Calculated properties

| Crystal | Symmetry | Case | Method | Remark | Result |
|---|---|---|---|---|---|
| C15b YMgNi4 | - | wavelength: 800, thickness: 10 | PBEsol, from the optical spectrum | - | plasma frequency ω_p of the free electrons 3.54 eV |
| Ca5MgTe6 | C2/m | Li on Mg's site | HSE06 | - | acceptor ionization energy (-1/0) 0.04 eV; (-1/0) level's depth below the conduction band minimum 2.34 eV |
| PS3F | Pc | - | HSE06+D3 | - | calculated energy gap 3.39 eV |
| wurtzite BeO | - | vacancy on the O sublattice | PBE0 | - | (+1/+2) level relative to the valence band maximum 4.40 eV; (0/+1) level relative to the valence band maximum 4.46 eV; (-2/0) level relative to the valence band maximum 8.80 eV |
| C19H16N2OS | P1 | - | r2SCAN+rVV10 | - | elastic modulus c24 -0.5 GPa; elastic modulus c25 -1.3 GPa; elastic modulus c26 -1.7 GPa; elastic modulus c34 2.0 GPa; elastic modulus c35 1.9 GPa; elastic modulus c36 0.3 GPa |
| La2CuSbS5 | Ima2 | - | LDA | doubtful: it includes the strain energy of another functional's geometry | ΔE_f -1.47 eV/atom |
| BiAsSe2S | R3m | - | HSE06 with spin-orbit coupling | - | Rashba contribution to the spin texture at the valence band edge (HSE06) 100 % |
| ScHfCu | I4mm | - | r²SCAN | - | total magnetic moment per atom 0.21 μB per atom |
| L10 FePt | - | ε_[100] = +2%, uniaxial | PET-OMat-S (machine-learned potential) | - | lowest zone-center optical phonon frequency (negative if imaginary) 154.8 cm^-1 |
| CdSn2I4Br2 | C2/m | - | LDA | doubtful: it includes the strain energy of another functional's geometry | energy of mixing ΔE_mix (reference states: CdSn2I6 and CdSn2Br6, both in space group C2/m) 6.366 meV/atom |
| PuBr3Cl | Imma | - | r2SCAN+rVV10 | - | DOS effective mass m_d* of the conduction band 5.1 m0; conduction-band effective DOS at room temperature 2.9e+20 cm⁻³; splitting between the lowest CB and the next like-spin CB 0.03 eV; m_h 5.7 m0; density of states effective mass of holes 5.3 m0; N_V (300 K) 3e+20 cm⁻³ |
| FePd8Au2 | C2/m | - | r²SCAN | - | total magnetic moment per atom 0.52 μB per atom |
| Ag2HgGeS3Te | Cm | - | r²SCAN | - | lowest zone-center optical phonon frequency (negative if imaginary) 17.80 cm^-1 |
| ZnIrTeO6 | P-31c | - | r²SCAN | - | elastic shear modulus 61.6 GPa; modulus of elasticity 162 GPa; Poisson's ratio σ 0.32; theoretical density 7.86 g/cm³; bulk modulus (K) 135 GPa; elastic anisotropy (universal index) 1.3 |
| SbO(AsO4) | P212121 | Mo incorporated on the As sublattice, in the growth limit that most favours this defect | r2SCAN with HSE06 band edges | further charges may be stable | defect formation energy of the +1 charge state for E_F at the valence band edge -2.24 eV |
| Ag(110) (Fm-3m) contact to AlPO4(10-10) (P3121), fit 2 | - | - | r2SCAN+rVV10 with HSE06 band edges | this method failed a lab check: a barrier's change between two metals on one substrate | electron Schottky barrier 0.852 eV; hole Schottky barrier 6.99 eV |
| Sc3Mg2Al | P-3m1 | - | r²SCAN | - | mean Sc Bader volume 15.6 Å^3; mean Mg Bader volume 13.4 Å^3; mean Al Bader volume 43.7 Å^3 |
| CaPd2Si2 | I4/mmm | - | r²SCAN | - | room-temperature resistivity 18.0 uOhm cm |
| CuAu6Ga2 | C2/m | - | r²SCAN | - | average partial charge on copper by Bader partitioning 0.32 e; average partial charge on gold by Bader partitioning -0.30 e; average partial charge on gallium by Bader partitioning 0.75 e |
| Cs3Rb2Cl3F2 | I4/mmm | - | r2SCAN+rVV10 shifted to the HSE06 gap | - | n_∞ 1.53; ε_∞ 2.34; optical constant n at 589 nm 1.55; birefringence Δn at long wavelengths 0.005; optical anisotropy Δn (589 nm) 0.005; Abbe coefficient 50 |
| LaAgOS | P4/nmm | - | r²SCAN | - | average partial charge on silver by Bader partitioning 0.31 e; average partial charge on lanthanum by Bader partitioning 2.07 e; average partial charge on oxygen by Bader partitioning -1.34 e; average partial charge on sulfur by Bader partitioning -1.04 e |
| BaCu3AuTe2 | P4/nmm | (102) surface | PBEsol | - | work function φ 3.97 eV |
| SnSbTeSe2 | P21/m | - | r2SCAN+rVV10 | - | ε_2^inter(3 eV) 25; ε_2^inter(5 eV) 6.7 |
| CuPt-ordered GaAlAs2 | - | - | r2SCAN+rVV10 | - | atomic volume 22.6 Å³ per atom |
| TlAgHg2Cl6 | C2/c | - | r2SCAN+rVV10 | - | mean Tl Bader volume 30.1 Å^3; mean Ag Bader volume 19.4 Å^3; mean Hg Bader volume 22.8 Å^3; mean Cl Bader volume 28.9 Å^3 |
| Fm-3m Al(100) on P-421m AgYTe2(001) | - | - | r2SCAN+rVV10 | - | shortest interatomic distance across the interface 2.83 Å; interfacial dipole shift 0.13 eV |
| NaZr2VF11 | C2/m | - | HSE06 | - | calculated minimum direct band gap 3.16 eV |
| BaSrMo2O8 | Pm | - | HSE06+BSE | - | E_B of the lowest-lying direct exciton 2.349 eV; energy of the first bright exciton 4.434 eV; 589 nm refractive index with excitonic contributions included 1.927 |
| Ga4BAs5 | I-4m2 | - | GFN1-xTB (tight binding) | - | lowest zone-center optical phonon frequency (negative if imaginary) 43.64 cm^-1 |
| calcio-olivine (Ca2SiO4) | - | N incorporated on the O sublattice, 4c site (0.41, 0.25, 0.25) | r2SCAN with HSE06 band edges | - | full width at half maximum of the emission band at room temperature for electron capture at charge 0 0.74 eV |
| CuTi2As3 | P-4m2 | - | HSE06 | - | calculated energy gap 0.00 eV |
| Al3B2P3As2 | R3m | - | PBEsol | - | ΔE_f -0.19 eV/atom |